PBEsol gives cubic rubidium sulfide a volume of the conventional unit cell of 446.7 Å³, a number of atoms in the cell of 12 and a volume per atom of 37.22 Å³.
BEEF-vdW gives NbIr (P4/mmm) a volume of the conventional unit cell (Z = 1) of 32.32 Å³.
r²SCAN+rVV10 predicts that Sr2ZnO2Cl2 (I4/mmm) has a volume of the conventional unit cell of 248.1 Å³, a number of formula units Z of 2 and a volume per atom of 17.72 Å³.
r2SCAN predicts that LiLa2H4 (I4/mmm) has a volume of the conventional unit cell (14 atoms) of 187.0 Å³.
r2SCAN gives MgPt2Ga2 (P-3m1) a volume of the conventional unit cell of 84.25 Å³ and a number of atoms in the cell of 5.
HSEsol gives Y2Ni2Cu (Immm) a volume of the conventional unit cell of 173.7 Å³, a number of atoms in the cell of 10 and a volume per atom of 17.37 Å³.
r2SCAN predicts that HfPtNiZn (I-4m2) has a volume of the conventional unit cell of 118.7 Å³ and a number of formula units Z of 2.
PBEsol gives ScB2 (Cmmm) a volume of the conventional unit cell (Z = 2) of 58.87 Å³.